DFT results

* NaBa3SrSiS4 (space group #82): r²SCAN unit cell volume (80 atoms) 2430 Å³
* W2Ag (space group #69): PET-OMAD-S (machine-learned potential) cell volume (Z = 4) 191.7 Å³, volume per atom 15.97 Å³